Pb2Sn2HgS5 in Cm by BEEF-vdW => unit-cell volume (Z = 2) 545.0 Å³, volume per atom 27.25 Å³
In4AlN3Sb2 in Imm2 by PBEsol => unit-cell volume (20 atoms) 410.9 Å³
Ba3Tl2Pb7 in C2/m by r2SCAN => unit-cell volume 818.9 Å³, number of formula units Z 2
palladium tetrachloride (PdCl4) in I41md by rev-vdW-DF2 => unit-cell volume 444.3 Å³, number of atoms in the cell 20